| formula | space group | case | functional | result |
|---|---|---|---|---|
| Al2B3N5 | Imm2 | biaxially strained by +2% in the (001) plane, cell otherwise fixed | B1WC | calculated smallest direct gap 4.427 eV |
| PtS2 | P6_3mc | +0.8% (0001) biaxial strain | r2SCANh | calculated smallest direct gap 1.756 eV |
| Zn3NaKO4 | Cm | - | DD-RSH-CAM | calculated smallest direct gap 4.604 eV |
| Ca2AsH | P4/nmm | fixed Ca2SbH cell | HSE06 | calculated smallest direct gap 2.390 eV; shear modulus (Hill average) 17.83 GPa; Young's modulus (Hill average) 44.12 GPa; elastic constant C11 41.72 GPa; elastic constant C12 31.12 GPa; elastic constant C13 8.85 GPa |